- cubic Mg2Ag2F7 (space group Fd-3m): r2SCAN unscreened plasma energy of free electrons 0.46 eV, lowest plasmon 0.97 eV, width of clear window above plasmon 0.69 eV, sunlight absorbed by an opaque piece 91 %, daylight through a 10 nm film 95 %, mean interband ε2 from 800 to 2500 nm 0.77
- tetragonal Zn2Ag2Mg (space group P4/mbm): r2SCAN unscreened plasma energy of free electrons 6.24 eV, least unscreened plasma energy over polarisations 5.92 eV, lowest plasmon 10.77 eV, plasmonic quality −ε1/ε2 at 633 nm 0.72, sunlight absorbed by an opaque piece 25 %, daylight through a 10 nm film 13 %
- orthorhombic Zn5PdSr6 (space group Cmmm): r2SCAN unscreened plasma energy of free electrons 4.15 eV, least unscreened plasma energy over polarisations 3.97 eV, lowest plasmon 9.54 eV, plasmonic quality −ε1/ε2 at 633 nm 0.51, sunlight absorbed by an opaque piece 34 %, daylight through a 10 nm film 44 %
- rhombohedral Ag3Ca2 (space group R-3m): r2SCAN unscreened plasma energy of free electrons 4.85 eV, least unscreened plasma energy over polarisations 4.73 eV, lowest plasmon 4.03 eV, width of clear window above plasmon 0.00 eV, plasmonic quality −ε1/ε2 at 633 nm 1.4, sunlight absorbed by an opaque piece 27 %
- tetragonal ScBaAs (space group P4/nmm): r2SCAN+rVV10 unscreened plasma energy of free electrons 2.17 eV, least unscreened plasma energy over polarisations 1.86 eV, sunlight absorbed by an opaque piece 69 %, daylight through a 10 nm film 56 %, width of hyperbolic range 0.00 eV, mean interband ε2 from 800 to 2500 nm 10
- tetragonal Ga4RuNi3Y2 (space group P-4m2): r2SCAN unscreened plasma energy of free electrons 4.19 eV, least unscreened plasma energy over polarisations 3.12 eV, lowest plasmon 14.29 eV, plasmonic quality −ε1/ε2 at 633 nm 0.46, sunlight absorbed by an opaque piece 37 %, daylight through a 10 nm film 29 %
- monoclinic AlNb4Ta (space group C2/m): r2SCAN unscreened plasma energy of free electrons 4.29 eV, least unscreened plasma energy over polarisations 3.31 eV, lowest plasmon 19.95 eV, plasmonic quality −ε1/ε2 at 633 nm 0.27, sunlight absorbed by an opaque piece 35 %, daylight through a 10 nm film 19 %
- Y3Ti3Rh9Si2 (space group P-62m): r2SCAN unscreened plasma energy of free electrons 2.89 eV, least unscreened plasma energy over polarisations 1.34 eV, lowest plasmon 12.14 eV, sunlight absorbed by an opaque piece 43 %, daylight through a 10 nm film 22 %, width of hyperbolic range 0.00 eV
- monoclinic Ta3ScMg2N6 (space group C2/m): r2SCAN unscreened plasma energy of free electrons 5.01 eV, least unscreened plasma energy over polarisations 3.39 eV, lowest plasmon 2.43 eV, width of clear window above plasmon 0.00 eV, plasmonic quality −ε1/ε2 at 633 nm 1.0, sunlight absorbed by an opaque piece 46 %
- hexagonal Co5Si3 (space group P63/mcm): r2SCAN unscreened plasma energy of free electrons 3.14 eV, least unscreened plasma energy over polarisations 2.43 eV, sunlight absorbed by an opaque piece 50 %, daylight through a 10 nm film 27 %, mean interband ε2 from 800 to 2500 nm 23
- YPt2Al2 (space group I4/mmm): r2SCAN unscreened plasma energy of free electrons 6.27 eV, least unscreened plasma energy over polarisations 5.17 eV, lowest plasmon 16.19 eV, plasmonic quality −ε1/ε2 at 633 nm 1.1, sunlight absorbed by an opaque piece 30 %, daylight through a 10 nm film 41 %
- tetragonal InPt4Mg3 (space group I4/mmm): r2SCAN unscreened plasma energy of free electrons 6.64 eV, least unscreened plasma energy over polarisations 5.85 eV, lowest plasmon 16.32 eV, plasmonic quality −ε1/ε2 at 633 nm 0.38, sunlight absorbed by an opaque piece 33 %, daylight through a 10 nm film 29 %